DFT results

At the r2SCAN+rVV10 level, TlInSe2 (C2/m, no. 12) shows a unit cell volume of 2547 Å³ and a number of atoms in the cell of 96.

At the DFT (r2SCAN) level, La3Ir3Ga2 (Cmcm) shows a unit cell volume (32 atoms) of 712.7 Å³.

At the r2SCAN+SOC level, ordered Hf0.5Zr0.5O2 (I4_1/a, no. 88) shows a unit cell volume of 268.6 Å³ and a number of atoms in the cell of 24.

According to DFT (r2SCAN), MnTaN (P4/nmm, no. 129) has a unit cell volume (Z = 2) of 69.42 Å³.

According to DFT (PBEsol), Ti3Ru3GeSi2 (P-62m, no. 189) has a unit cell volume of 128.8 Å³, a number of formula units Z of 1 and a volume per atom of 14.31 Å³.

According to TPSS, Hf2Ti2O (P-3m1, no. 164) has a unit cell volume of 81.21 Å³ and a number of formula units Z of 1.

At the DFT (r2SCAN) level, CaNi2In2 (P-1, no. 2) shows a unit cell volume (5 atoms) of 100.2 Å³.

At the DFT (r2SCAN) level, MgWO3 (P-1, no. 2) shows a unit cell volume (10 atoms) of 106.7 Å³.

According to DFT (PBEsol), Sr2HfSnO6 (C2/m) has a unit cell volume of 267.2 Å³, a number of atoms in the cell of 20 and a volume per atom of 13.36 Å³.

According to r2SCAN+D3(BJ)-ATM, Ga2TeS (R3m, no. 160) has a unit cell volume (hexagonal axes) of 259.6 Å³ and a number of formula units Z of 3.

According to PET-OMat-S (machine-learned potential), TiPtCoCu (P2_1/m, no. 11) has a unit cell volume of 106.6 Å³, a number of atoms in the cell of 8 and a volume per atom of 13.32 Å³.

At the Tersoff (force field) level, SiO2 (Fddd, no. 70) shows a unit cell volume of 717.5 Å³, a number of atoms in the cell of 48 and a volume per atom of 14.95 Å³.

At the DFT (PBEsol) level, ordered Sn0.5Ge0.0625Si0.4375 (P-4, no. 81) shows a unit cell volume of 429.1 Å³ and a number of atoms in the cell of 16.

At the DFT (r2SCAN) level, HfRh3B (Pm-3m, no. 221) shows a unit cell volume (5 atoms) of 68.73 Å³.

According to vdW-DF2, Na2MgSiS4 (I-42m) has a unit cell volume of 345.8 Å³ and a number of atoms in the cell of 16.

At the DFT (r2SCAN) level, chalcopyrite BeSiAs2 (I-42d) shows a unit cell volume of 302.9 Å³ and a number of formula units Z of 4.